First-principles data

We ran r2SCANh on Mn5PdS8 (space group F-43m) (remark: the magnetic order is undecided) and found that its maximum atomic magnetic moment μ_max is 4.14 μ_B, its magnetization is 0.40 T and its E(lowest non-FM order) − E(FM) is -5 meV per magnetic atom. When YF3(010) (Pnma) deposited on Ca4P2O(001) (I4/mmm) is calculated with r2SCAN+rVV10, the work of separation is 0.474 J/m^2, the shortest film–substrate distance is 2.32 angstrom and the interface dipole is 0.385 eV.